First-principles data

Ag4GeO5 (I4) by r2SCAN shifted to the HSE06 gap -> direct absorption onset at α = 10 μm⁻¹ 0.82 eV, photovoltaic efficiency limit of a 0.5 μm film from direct optical transitions 15.6 %